Simulation summary

| Crystal | Symmetry | Functional | Result |
|---|---|---|---|
| Sc₂Ni₂Si₃ | Cmcm | DFT-r2SCAN | unscreened plasma energy of free electrons 2.44 eV; least unscreened plasma energy over polarisations 1.94 eV; lowest plasmon 17.74 eV; sunlight absorbed by an opaque piece 48 %; daylight through a 10 nm film 23 %; width of hyperbolic range 0.00 eV |
| NiIr2Ga3 | P4/mmm | DFT-r2SCAN | unscreened plasma energy of free electrons 4.89 eV; least unscreened plasma energy over polarisations 4.78 eV; lowest plasmon 20.32 eV; plasmonic quality −ε1/ε2 at 633 nm 0.14; sunlight absorbed by an opaque piece 43 %; daylight through a 10 nm film 34 % |
| ErTl | Pm-3m | DFT-r2SCAN | unscreened plasma energy of free electrons 4.87 eV; lowest plasmon 11.25 eV; plasmonic quality −ε1/ε2 at 633 nm 0.20; sunlight absorbed by an opaque piece 36 %; daylight through a 10 nm film 18 %; mean interband ε2 from 800 to 2500 nm 36 |
| Ca₆Bi₂NS | Fm-3m | r2SCAN+rVV10 | unscreened plasma energy of free electrons 2.71 eV; lowest plasmon 9.30 eV; sunlight absorbed by an opaque piece 68 %; daylight through a 10 nm film 68 %; mean interband ε2 from 800 to 2500 nm 4.8 |
| Sn2P | Cmcm | DFT-r2SCAN | unscreened plasma energy of free electrons 6.32 eV; least unscreened plasma energy over polarisations 5.36 eV; lowest plasmon 15.41 eV; plasmonic quality −ε1/ε2 at 633 nm 0.67; sunlight absorbed by an opaque piece 24 %; daylight through a 10 nm film 11 % |
| V3Ru | Cmcm | DFT-r2SCAN | unscreened plasma energy of free electrons 5.00 eV; least unscreened plasma energy over polarisations 4.53 eV; lowest plasmon 10.70 eV; plasmonic quality −ε1/ε2 at 633 nm 0.06; sunlight absorbed by an opaque piece 34 %; daylight through a 10 nm film 13 % |
| Ag₁₅ZnIn₄ | P4/mmm | DFT-r2SCAN | unscreened plasma energy of free electrons 7.81 eV; least unscreened plasma energy over polarisations 7.34 eV; plasmonic quality −ε1/ε2 at 633 nm 2.6; sunlight absorbed by an opaque piece 15 %; daylight through a 10 nm film 37 %; width of hyperbolic range 0.00 eV |
| LaScAl₆ | P-6m2 | DFT-r2SCAN | unscreened plasma energy of free electrons 3.83 eV; least unscreened plasma energy over polarisations 3.15 eV; lowest plasmon 14.04 eV; sunlight absorbed by an opaque piece 37 %; daylight through a 10 nm film 13 %; width of hyperbolic range 0.00 eV |
| MoOs3 | P63/mmc | DFT-r2SCAN | unscreened plasma energy of free electrons 6.60 eV; least unscreened plasma energy over polarisations 5.28 eV; lowest plasmon 13.10 eV; sunlight absorbed by an opaque piece 36 %; daylight through a 10 nm film 19 %; width of hyperbolic range 0.00 eV |
| La₅Au₃ | P6₃/mcm | DFT-r2SCAN | unscreened plasma energy of free electrons 2.33 eV; least unscreened plasma energy over polarisations 1.97 eV; lowest plasmon 10.91 eV; plasmonic quality −ε1/ε2 at 633 nm 0.84; sunlight absorbed by an opaque piece 33 %; daylight through a 10 nm film 32 % |
| AgAl₄ | I4/m | DFT-r2SCAN | unscreened plasma energy of free electrons 9.54 eV; least unscreened plasma energy over polarisations 9.15 eV; lowest plasmon 15.31 eV; plasmonic quality −ε1/ε2 at 633 nm 0.96; sunlight absorbed by an opaque piece 16 %; daylight through a 10 nm film 11 % |
| Zn₁₇Al₂ | R-3m | DFT-r2SCAN | unscreened plasma energy of free electrons 6.50 eV; least unscreened plasma energy over polarisations 5.57 eV; lowest plasmon 12.42 eV; plasmonic quality −ε1/ε2 at 633 nm 1.3; sunlight absorbed by an opaque piece 15 %; daylight through a 10 nm film 11 % |
| MgPd₄GaAl₂ | R-3m | DFT-r2SCAN | unscreened plasma energy of free electrons 7.09 eV; least unscreened plasma energy over polarisations 6.13 eV; lowest plasmon 16.31 eV; plasmonic quality −ε1/ε2 at 633 nm 3.4; sunlight absorbed by an opaque piece 25 %; daylight through a 10 nm film 67 % |
| Rh₅Zn₄Al | P4/mmm | DFT-r2SCAN | unscreened plasma energy of free electrons 6.30 eV; least unscreened plasma energy over polarisations 5.44 eV; lowest plasmon 16.25 eV; plasmonic quality −ε1/ε2 at 633 nm 0.05; sunlight absorbed by an opaque piece 37 %; daylight through a 10 nm film 31 % |
| InHf₄N₂S | P-6m2 | DFT-r2SCAN | unscreened plasma energy of free electrons 4.14 eV; least unscreened plasma energy over polarisations 2.65 eV; lowest plasmon 17.11 eV; sunlight absorbed by an opaque piece 41 %; daylight through a 10 nm film 25 %; width of hyperbolic range 0.00 eV |
| Ho₂Cu₂In | P4/mbm | DFT-r2SCAN | unscreened plasma energy of free electrons 4.04 eV; least unscreened plasma energy over polarisations 3.35 eV; lowest plasmon 13.60 eV; plasmonic quality −ε1/ε2 at 633 nm 0.13; sunlight absorbed by an opaque piece 40 %; daylight through a 10 nm film 34 % |
| Sr2PtGe3 | Pmm2 | DFT-r2SCAN | unscreened plasma energy of free electrons 3.32 eV; least unscreened plasma energy over polarisations 2.65 eV; lowest plasmon 12.99 eV; sunlight absorbed by an opaque piece 54 %; daylight through a 10 nm film 30 %; width of hyperbolic range 0.00 eV |
| Ca2Co2Rh2IrB4 | Fmmm | DFT-r2SCAN | unscreened plasma energy of free electrons 3.25 eV; least unscreened plasma energy over polarisations 2.90 eV; lowest plasmon 13.95 eV; sunlight absorbed by an opaque piece 50 %; daylight through a 10 nm film 32 %; width of hyperbolic range 0.00 eV |
| LaYNiPt | Amm2 | DFT-r2SCAN | unscreened plasma energy of free electrons 4.35 eV; least unscreened plasma energy over polarisations 3.52 eV; lowest plasmon 11.77 eV; plasmonic quality −ε1/ε2 at 633 nm 0.05; sunlight absorbed by an opaque piece 43 %; daylight through a 10 nm film 27 % |
| La₃GaO | Pm-3m | r2SCAN+rVV10 | unscreened plasma energy of free electrons 4.02 eV; lowest plasmon 8.39 eV; plasmonic quality −ε1/ε2 at 633 nm 0.50; sunlight absorbed by an opaque piece 39 %; daylight through a 10 nm film 26 %; mean interband ε2 from 800 to 2500 nm 29 |
| YRh2Zn | P4/mmm | DFT-r2SCAN | unscreened plasma energy of free electrons 4.82 eV; least unscreened plasma energy over polarisations 3.82 eV; lowest plasmon 6.94 eV; plasmonic quality −ε1/ε2 at 633 nm 0.01; sunlight absorbed by an opaque piece 46 %; daylight through a 10 nm film 23 % |
| ordered W₀.₅Mo₀.₅ | Fd-3m | DFT-r2SCAN | unscreened plasma energy of free electrons 7.49 eV; lowest plasmon 10.90 eV; sunlight absorbed by an opaque piece 36 %; daylight through a 10 nm film 16 %; mean interband ε2 from 800 to 2500 nm 22 |
| Y₅Ge₃O | P6₃/mcm | DFT-r2SCAN | unscreened plasma energy of free electrons 1.74 eV; least unscreened plasma energy over polarisations 1.67 eV; lowest plasmon 14.72 eV; sunlight absorbed by an opaque piece 56 %; daylight through a 10 nm film 33 %; width of hyperbolic range 0.00 eV |
| Y₅Ga₂Sn₂ | Cmce | DFT-r2SCAN | unscreened plasma energy of free electrons 1.92 eV; least unscreened plasma energy over polarisations 1.81 eV; lowest plasmon 13.50 eV; plasmonic quality −ε1/ε2 at 633 nm 0.14; sunlight absorbed by an opaque piece 48 %; daylight through a 10 nm film 40 % |
| ScRhPdCu | Pmmm | DFT-r2SCAN | unscreened plasma energy of free electrons 4.70 eV; least unscreened plasma energy over polarisations 4.04 eV; lowest plasmon 9.15 eV; sunlight absorbed by an opaque piece 44 %; daylight through a 10 nm film 12 %; width of hyperbolic range 0.00 eV |
| Ba2AuGa7 | P4mm | DFT-r2SCAN | unscreened plasma energy of free electrons 4.37 eV; least unscreened plasma energy over polarisations 2.91 eV; lowest plasmon 11.89 eV; plasmonic quality −ε1/ε2 at 633 nm 0.14; sunlight absorbed by an opaque piece 38 %; daylight through a 10 nm film 22 % |
| Mg8RhIn5 | I-4 | DFT-r2SCAN | unscreened plasma energy of free electrons 4.09 eV; lowest plasmon 11.14 eV; plasmonic quality −ε1/ε2 at 633 nm 1.2; sunlight absorbed by an opaque piece 19 %; daylight through a 10 nm film 18 %; width of hyperbolic range 0.00 eV |
| antiperovskite Sc₃InN | Pm-3m | DFT-r2SCAN | unscreened plasma energy of free electrons 2.97 eV; lowest plasmon 0.66 eV; interband onset 1.05 eV; width of clear window above plasmon 0.39 eV; sunlight absorbed by an opaque piece 53 %; daylight through a 10 nm film 26 % |
| Ta₂Ru₃Pt₂ | C2/m | DFT-r2SCAN | unscreened plasma energy of free electrons 4.10 eV; least unscreened plasma energy over polarisations 3.52 eV; lowest plasmon 13.45 eV; sunlight absorbed by an opaque piece 36 %; daylight through a 10 nm film 15 %; width of hyperbolic range 0.00 eV |
| MgGa₁₂ | Im-3 | DFT-r2SCAN | unscreened plasma energy of free electrons 9.06 eV; lowest plasmon 13.71 eV; plasmonic quality −ε1/ε2 at 633 nm 2.7; sunlight absorbed by an opaque piece 9 %; daylight through a 10 nm film 10 %; mean interband ε2 from 800 to 2500 nm 102 |
| Co2MnGa | P4/mmm | DFT-r2SCAN | unscreened plasma energy of free electrons 3.74 eV; least unscreened plasma energy over polarisations 3.56 eV; lowest plasmon 17.26 eV; sunlight absorbed by an opaque piece 47 %; daylight through a 10 nm film 24 %; width of hyperbolic range 0.00 eV |
| ordered Sr₂.₅Ca₀.₅Zn₂ | P4/mmm | DFT-r2SCAN | unscreened plasma energy of free electrons 3.69 eV; least unscreened plasma energy over polarisations 3.13 eV; lowest plasmon 9.27 eV; plasmonic quality −ε1/ε2 at 633 nm 0.97; sunlight absorbed by an opaque piece 31 %; daylight through a 10 nm film 48 % |